Computed values

SevenNet-0 (machine-learned potential) gives Nb2Mo2CN2 (space group Imm2) a unit cell volume (Z = 2) of 166.5 Å³.